Q: What does HSE06 hybrid DFT give for the (001) surface of Cs2PuO2Cl4 (cesium plutonyl chloride) (space group C2/m, no. 12) (11.8 Å thick)?
A: The surface electron affinity (EA) is 4.73 eV.

Task: estimate the r2SCAN meta-GGA result for a (001)-oriented La3NiPd surface (space group C2/m, no. 12) (outermost layer Pd, subsurface La).
Answer: electron work function 3.23 eV

Q: What does r2SCAN meta-GGA give for LaIrSe3 (space group Pnma, no. 62)?
A: The E above hull is 26 meV per atom, the cohesion energy is 5.06 eV atom⁻¹, the crystal density is 8.42 g/cm3 and the energy of formation including the spin-orbit interaction is -1.331 eV atom⁻¹.

Task: estimate the r2SCAN meta-GGA result for Ta3BC2 (space group I4/mmm, no. 139).
Answer: formation energy per atom -0.70 eV atom⁻¹

Task: estimate the r2SCAN+U result for a (001)-oriented CuAl2SiO6 surface (space group P1, no. 1) (remark: may be polar).
Answer: surface formation energy 1.59 J/m²

Task: estimate the PET-OMat-S (machine-learned potential) result for Ta4CSb2P (space group P-3m1, no. 164).
Answer: formation energy per atom -0.26 eV atom⁻¹

Task: estimate the r2SCAN+rVV10 result for Cs2NaSbCl6 double perovskite (space group Fm-3m).
Answer: E above hull 0.0 meV per atom, cohesion energy 3.20 eV atom⁻¹, crystal density 3.40 g/cm3 and energy of formation including the spin-orbit interaction -1.864 eV atom⁻¹

Task: estimate the r2SCAN meta-GGA result for CrThSe3 (space group Pnma, no. 62).
Answer: electron DOS effective mass 2.2 mₑ, NC (300 K) 8.4e+19 cm⁻³, energy of the next same-spin conduction band above the lowest conduction band 0.00 eV, exchange splitting between the conduction band minima of the two spin channels 0.55 eV, hole mass 2.6 mₑ and valence band DOS mass 3.0 mₑ

Q: What does r2SCAN+rVV10 give for R-3m Bi(01-12) on Pm-3m BaZrO3(100)?
A: The closest atomic contact across the interface is 3.16 Å and the interfacial dipole shift is 0.243 eV.

Q: What does r2SCAN meta-GGA give for AuCu3-type LaPb3?
A: The theoretical VBM–CBM gap is 0.00 eV.
In experiments on LaPb3 (Pm-3m), the band gap is 0 eV (Cu3Au type, a metal, no gap).

Q: What does HSE06 hybrid DFT give for Rb2Sn2O3 (space group R-3m, no. 166)?
A: The theoretical min. direct gap is 1.74 eV.

Task: estimate the r2SCAN meta-GGA result for RbKAgF6 (space group Cm) (at 300 K).
Answer: median mean free path of heat carriers 6.2 nm, median heat-carrier speed 1.8 km/s and κ-weighted median phonon relaxation time 3.4 ps

Task: estimate the vdW-DF3-opt2 result for AgIn2 (space group P63/mmc).
Answer: formation energy per atom 0.02 eV atom⁻¹

Q: What does r2SCAN+rVV10 give for MoTe4Br (space group P-1, no. 2)?
A: The K0 is 24 GPa.

Q: What does r2SCAN meta-GGA give for Ca2Au15Bi2 (space group R-3m, no. 166)?
A: The principal EFG component Vzz at the Ca site is 2.02 ×10²¹ V/m², the Ca quadrupolar asymmetry parameter ηQ is 0.00, the Ca quadrupolar coupling magnitude is 1.99 MHz, the highest nuclear quadrupole resonance frequency of calcium is 0.426 MHz, the principal EFG component Vzz at the Bi site is -14.9 ×10²¹ V/m² and the Bi quadrupolar asymmetry parameter ηQ is 0.00.

Task: estimate the r2SCAN+rVV10 result for C12H15BrN2O2 (space group P21/m).
Answer: bulk-to-shear modulus ratio 2.54, longitudinal elastic wave velocity (vl) 3.36 km/s, shear wave velocity 1.71 km/s, Debye velocity 1.92 km/s, TD 278 K and amorphous limit of the lattice thermal conductivity 0.90 W/m·K

Task: estimate the r2SCAN on a learned potential's paths result for Al migration by the interstitial mechanism in luzonite Ga3AlAs4 (space group P-43m) (charge: 3, path: the easiest).
Answer: migration barrier 0.97 eV

Q: What does HSE06 hybrid DFT give for Sb4Si3O12 (space group I-43d, no. 220)?
A: The theoretical min. direct gap is 5.42 eV and the bandgap calculated with spin–orbit coupling (SOC) is 5.32 eV.

Task: estimate the r2SCAN+rVV10 result for the (100) surface of C6H16Ag2Cl4N2 (space group P21/c) (ending in Ag over Cl, from the bulk band edges).
Answer: surface IP 6.69 eV

Task: estimate the HSE06 hybrid DFT result for MgSnAsP (space group I212121, no. 24).
Answer: theoretical VBM–CBM gap 1.72 eV

Q: What does r2SCAN with HSE06 band edges give for Al replacing Mg in MgMoO4·H2O (space group P-1, no. 2) (remark: further charges may be stable)?
A: The emission FWHM at room temperature for hole capture in charge state 0 is 0.55 eV.

Task: estimate the r2SCAN meta-GGA result for Sc4Ta2Ge3C3 (space group C2/c, no. 15).
Answer: electronic density of states at the Fermi level N(EF) 0.32 per eV per atom

Q: What does HSE06+D3(BJ) give for C10H6P4O4 (space group Fmmm, no. 69)?
A: The theoretical lowest direct bandgap is 0.650 eV and the directionally averaged hole effective mass (harmonic mean) is 0.253 mₑ.

Task: estimate the r2SCAN meta-GGA result for CePt4P2 (space group Pnma, no. 62).
Answer: phosphorus 3p occupation number per atom 3.5 and mean energy of the filled phosphorus 3p states measured from the Fermi level -5.44 eV

Task: estimate the r2SCAN+U result for α-calcium chromite (temp. 600 K).
Answer: median phonon group velocity (heat-carrying modes, minimum-κ direction) 3.0 km/s and median relaxation time τ of the heat carriers in the most thermally resistive direction 6.0 ps

Q: What does r2SCAN meta-GGA give for a (10-1)-oriented LuWO4Cl surface (space group P-1, no. 2)?
A: The surface IP is 7.29 eV.

Q: What does HSE06 with spin–orbit coupling give for holes in ThSe3 (space group P21/m)?
A: The 600 K Seebeck coefficient when doped to 1e+18 carriers per cubic centimeter is 741 μV K⁻¹, the 600 K Seebeck coefficient when doped to 1e+19 carriers per cubic centimeter is 542 μV K⁻¹, the 600 K Seebeck coefficient when doped to 1e+20 carriers per cubic centimeter is 344 μV K⁻¹ and the 600 K Seebeck coefficient when doped to 1e+21 carriers per cubic centimeter is 150 μV K⁻¹.

Q: What does r2SCAN meta-GGA give for Zr2Ag3 (space group P4/nmm)?
A: The free-carrier plasma energy without interband screening is 2.93 eV, the minimum Drude plasma frequency over polarization directions is 2.07 eV, the lowest plasmon frequency is 11.30 eV, the plasmonic FOM (−Re ε/Im ε) at 633 nm is 0.01, the αs (opaque sample) is 45 % and the light transmittance τv of a 10 nm layer is 23 %.

Task: estimate the HISS result for CsNa2LaCl6 (space group R3, no. 146).
Answer: frequency of the lowest Γ-point optical mode (negative values denote imaginary frequencies) 41.98 cm^-1

Task: estimate the HSE06, with r2SCAN's spin-orbit correction result for Ti2Sn3O10 (space group Cmm2).
Answer: theoretical bandgap of the PV cell absorber 3.60 eV

Task: estimate the HSE06 hybrid DFT result for an O-site vacancy complexed with interstitial H in cubic scandium oxide (remark: at or just beyond a band edge in HSE06).
Answer: trap level Et − Ev (−1/−2) 5.75 eV and trap depth Ec − Et (−1/−2) -0.06 eV

Task: estimate the r2SCAN+rVV10 with HSE06 band edges result for an AgInSe2(103) (I-42d)/CuInTe2(103) (I-42d) heterostructure (remark: not checked against measurements).
Answer: valence band offset Ev(AgInSe2) − Ev(CuInTe2) -0.62 eV and conduction band offset Ec(AgInSe2) − Ec(CuInTe2) -0.57 eV